| Crystal | Symmetry | Method | Remark | Magnetic moment per formula unit [μB] |
|---|---|---|---|---|
| Mn$_{3}$SnC (manganese tin carbide) | Pm$\bar{3}$m | r2SCAN meta-GGA | - | 0.00 |
| Co$_{2}$RhAl intermetallic | P4/mmm | HISS | another spin order may be lower | 4.00 |
| Ga$_{2}$Mn$_{6}$BaK$_{3}$As$_{8}$ | P$\bar{3}$m1 | r2SCAN meta-GGA | - | 0.00 |
| Eu$_{3}$In$_{2}$O$_{7}$ (europium indium oxide) | Cmc2$_{1}$ | r2SCAN meta-GGA | - | 19.00 |
| Hf$_{2}$AgAu$_{3}$ intermetallic | P4mm | r2SCAN meta-GGA | - | 0.00 |
| La$_{2}$RuAlO$_{6}$ (lanthanum ruthenium aluminum oxide) | P4/mmm | LAK | doubtful; another spin order may be lower | 1.0 |
| Pb$_{2}$ZrRuO$_{6}$ (lead zirconium ruthenium oxide) | Fm$\bar{3}$m | GGA-PBEsol | another spin order may be lower | 2.00 |
| Y$_{3}$Os intermetallic | Pnma | r2SCAN meta-GGA | - | 0.00 |
| PaB$_{12}$ (protactinium boride) | Fm$\bar{3}$m | r2SCAN meta-GGA | - | 0.00 |
| Sc$_{6}$ZnSb$_{2}$ (scandium zinc antimonide) | P$\bar{6}$2m | r2SCAN meta-GGA | - | 6.11 |
| Ta2Ni3Si | P63/mmc | r2SCAN meta-GGA | - | 2.9 |
| VAlS3 | R32 | PBEsol+U | another spin order may be lower | 2.00 |
| CdIn31P31Te | R3m | r2SCAN+rVV10 | - | 0.00 |
| BiScTe$_{3}$ (bismuth scandium telluride) | R3m | r2SCAN meta-GGA | - | 0.00 |
| YZnSi (yttrium zinc silicide) | P6$_{3}$/mmc | r2SCAN meta-GGA | - | 0.00 |
| Mn3Pd7 | C2/m | r2SCAN meta-GGA | - | 0.00 |